Simulation summary

According to PBE0, the lead lutetium silver fluoride PbLuAgF6 (space group P-3) has a volume of the unit cell of 251.5 Å³, a number of formula units Z of 2 and a volume per atom of 13.97 Å³.
According to r²SCAN, the lead telluride Pb8Te (space group I4/mmm) has a volume of the unit cell (18 atoms) of 561.8 Å³ and a volume per atom of 31.21 Å³.
According to r²SCAN+U, the barium vanadium oxide Ba2VO4 (space group P21/c) has a volume of the unit cell of 485.2 Å³ and a number of atoms in the cell of 28.
At the r²SCAN+U level, the titanium niobium oxide TiNb2O5 (space group R-3) shows a volume of the unit cell (hexagonal axes, Z = 30) of 2995 Å³.
At the r²SCAN level, ScTi3P2 (space group I4mm) shows a volume of the unit cell (Z = 2) of 187.4 Å³.
According to r²SCAN+U, the calcium nickel molybdenum oxide Ca2NiMoO6 (space group C2/m) has a volume of the unit cell of 229.2 Å³ and a number of atoms in the cell of 20.
According to BEEF-vdW, CoTeS (space group Pmn21) has a volume of the unit cell of 111.3 Å³ and a number of atoms in the cell of 6.
At the rev-vdW-DF2 level, S1 Se1 Zn2 (space group R-3m) shows a volume of the unit cell (hexagonal axes) of 429.2 Å³, a number of atoms in the cell of 24 and a volume per atom of 17.88 Å³.
According to r²SCAN+rVV10, RbCa2AsI2 (space group P-3m1) has a volume of the unit cell (Z = 1) of 209.2 Å³ and a volume per atom of 34.86 Å³.
According to PBEsol, zinc-blende SiGe (space group F-43m) has a volume of the unit cell (8 atoms) of 171.6 Å³ and a volume per atom of 21.45 Å³.
According to GFN1-xTB (tight binding), the iridium cobalt nickel silicide IrCoNi2Si4 (space group Pm) (remark: doubtful: it relaxed to a cell whose proportions differ from the given one's by over 8%) has a volume of the unit cell of 110.1 Å³ and a number of formula units Z of 1.
According to r²SCAN, Bi3 C2 Pb1 Sc8 (space group Amm2) has a volume of the unit cell of 610.9 Å³ and a number of atoms in the cell of 28.
According to HSE06, Bi1 F1 O1 (space group Ccc2) has a volume of the unit cell (24 atoms) of 748.1 Å³.
At the r²SCAN level, 10H-SiC (space group P3m1) shows a volume of the unit cell (20 atoms) of 206.6 Å³.
At the HSE06 level, the cesium copper sulfide CsCuS6 (space group P-1) shows a volume of the unit cell of 906.6 Å³ and a number of atoms in the cell of 32.
At the HSE06 level, HfTiGe (space group I4/mmm) shows a volume of the unit cell (12 atoms) of 211.7 Å³.
At the PBEsol level, Cu3SbTe2S2 (space group P1) shows a volume of the unit cell of 182.3 Å³ and a number of formula units Z of 1.
At the r²SCAN+rVV10 level, the sodium titanium telluride NaTi4Te8 (space group R-3m) shows a volume of the unit cell (hexagonal axes) of 1151 Å³, a number of atoms in the cell of 39 and a volume per atom of 29.51 Å³.
According to PET-MAD-S 1.6+D3(BJ) (machine-learned potential), the magnesium cadmium sulfide MgCdS2 (space group P3m1) has a volume of the unit cell of 94.56 Å³, a number of atoms in the cell of 4 and a volume per atom of 23.64 Å³.
According to r²SCAN+rVV10, TlYSn2Br8 (space group P2/m) has a volume of the unit cell of 422.6 Å³ and a number of atoms in the cell of 12.
According to PBEsol, the Mg-Lu compound Mg3Lu (space group Pm-3m) has a volume of the unit cell of 95.61 Å³ and a number of formula units Z of 1.
According to r²SCAN+D3(BJ), the zinc cadmium telluride Zn2Cd3Te5 (space group I-4m2) has a volume of the unit cell (20 atoms) of 637.7 Å³ and a volume per atom of 31.88 Å³.
According to optB88-vdW, C1 Ge2 Pb2 Ta1 (space group I-4m2) has a volume of the unit cell (12 atoms) of 283.3 Å³.
At the optB88-vdW level, the Zr-Nb compound Zr5Nb (space group Pmmm) shows a volume of the unit cell of 134.0 Å³ and a number of atoms in the cell of 6.
At the PBEsol level, the Zr-Ta-Al compound ZrTaAl2 (space group P4/mmm) shows a volume of the unit cell of 69.83 Å³ and a number of formula units Z of 1.
According to r²SCAN, Pr6Fe13Sb (space group I4/mcm) has a volume of the unit cell (Z = 4) of 1578 Å³.
At the r²SCAN level, Zr4N5 (space group I4/m) shows a volume of the unit cell (18 atoms) of 234.9 Å³ and a volume per atom of 13.05 Å³.
According to r²SCAN, the copper thallium selenide Cu2TlSe2 (space group I4/mmm) has a volume of the unit cell of 212.9 Å³, a number of atoms in the cell of 10 and a volume per atom of 21.29 Å³.
At the r²SCANh level, Ca1 Cd1 Mg2 Se3 Te1 (space group Immm) shows a volume of the unit cell (Z = 2) of 388.2 Å³.
At the PBEsol level, Fe3Pt2Pd (space group P2/m) shows a volume of the unit cell (6 atoms) of 79.94 Å³.
At the HSE06 level, layered hexagonal MgMoN2 shows a volume of the unit cell of 76.05 Å³ and a number of formula units Z of 2.
At the PBEsol level, C1 F1 La1 Pr1 (space group R3m) shows a volume of the unit cell (hexagonal axes, 12 atoms) of 212.0 Å³.